Simulation summary

Calculations on monoclinic LiTlCdO3 in P21/m, No. 11 with r²SCAN yield a formation energy of -1.22 eV per atom.

With SCAN+rVV10, we obtain for monoclinic KLaSiSe2S2 in P21, No. 4 (remark: doubtful: it includes the strain energy of another functional's geometry) a formation energy of -1.60 eV per atom.